compound; symmetry; functional; result
monoclinic AuCsH4; C2/c, #15; r²SCAN; "formation energy relative to the convex hull 36 meV/atom; cohesive energy per atom 2.43 eV atom⁻¹; volumetric mass density 4.55 g/cm³; formation energy E_f calculated with spin–orbit coupling (SOC) -0.200 eV atom⁻¹"
Ca4PtAg3; Pm; r²SCAN; "real part of the dielectric function at 633 nm -7.2; imaginary dielectric function ε2(633 nm) 12"